Compound; Space group; Theory; Result
strontium indium oxide (SrIn2O4); P21/c; Boltzmann equation in r2SCAN; "relative coherence contribution to the lattice thermal conductivity at 300 K (BTE, r2SCAN) 58.00 %; ⟨Γ/ω⟩ (phonon BTE, r2SCAN, 300 K) 5.95 %"
SrCaGe; Pnma; Boltzmann equation in r2SCAN; "relative coherence contribution to the lattice thermal conductivity at 300 K (BTE, r2SCAN) 7.61 %; ratio of κL in the most conductive direction to that in the least conductive at 300 K (Boltzmann transport, r²SCAN) 1.11; smallest eigenvalue of the κL tensor at 300 K (r2SCAN-BTE) 1.71 W/mK; ⟨Γ/ω⟩ (phonon BTE, r2SCAN, 300 K) 1.53 %; average κL (r2SCAN, 300 K) 1.8 W/mK"
rhombohedral perovskite BiAlO3; -; Boltzmann equation in r2SCAN+rVV10; "relative coherence contribution to the lattice thermal conductivity at 300 K (BTE, r2SCAN) 12.22 %; lattice thermal conductivity anisotropy κ_max/κ_min at 300 K (dispersion-corrected r2SCAN) 1.08; lattice thermal conductivity along the least conductive direction at 300 K (dispersion-corrected r2SCAN) 4.91 W/mK; mean relative phonon linewidth at 300 K (dispersion-corrected r2SCAN) 3.6 %; average κL at 300 K (BTE, r2SCAN) 5.04 W/mK"
ordered BeTe0.75Se0.25; P-4m2; Boltzmann equation in r2SCAN+rVV10; "relative coherence contribution to the lattice thermal conductivity at 300 K (BTE, r2SCAN) 0.18 %; ratio of κL in the most conductive direction to that in the least conductive at 300 K (Boltzmann transport, r²SCAN) 1.42; smallest eigenvalue of the κL tensor at 300 K (r2SCAN-BTE) 33.18 W/mK; ⟨Γ/ω⟩ (phonon BTE, r2SCAN, 300 K) 0.32 %; average κL at 300 K (BTE, r2SCAN) 42.36 W/mK"
Ag2AlBO4; I-4; Boltzmann equation in r2SCAN; "relative coherence contribution to the lattice thermal conductivity at 300 K (BTE, r2SCAN) 11.89 %; ratio of κL in the most conductive direction to that in the least conductive at 300 K (Boltzmann transport, r²SCAN) 1.19; smallest eigenvalue of the κL tensor at 300 K (r2SCAN-BTE) 2.63 W/mK; ⟨Γ/ω⟩ (phonon BTE, r2SCAN, 300 K) 3.44 %; average κL (r2SCAN, 300 K) 3 W/mK"